DFT results

CaCoGe in P4/nmm, at 3 GPa; PBEsol+DMFT; coefficient of the T-linear term in the electronic heat capacity: 5.997 mJ/(mol K²)